Calculated properties

According to r²SCAN+rVV10, Cu2HgSnTe2S2 in C2 has a heat capacity at constant volume (50 K) of 83.2 J/(mol K), a heat capacity at constant volume (100 K) of 139.2 J/(mol K), a heat capacity at constant volume (200 K) of 178.4 J/(mol K), a heat capacity at constant volume (298 K) of 189.6 J/(mol K), a heat capacity at constant volume (600 K) of 196.8 J/(mol K) and a heat capacity at constant volume (1000 K) of 198.4 J/(mol K). At the r²SCAN level, BaMg3(P2O7)2 in P21/c shows a heat capacity at constant volume (50 K) of 44 J/(mol K), a heat capacity at constant volume (100 K) of 132 J/(mol K), a heat capacity at constant volume (200 K) of 271 J/(mol K), a heat capacity at constant volume (298 K) of 354 J/(mol K), a heat capacity at constant volume (600 K) of 473 J/(mol K) and a heat capacity at constant volume (1000 K) of 517 J/(mol K).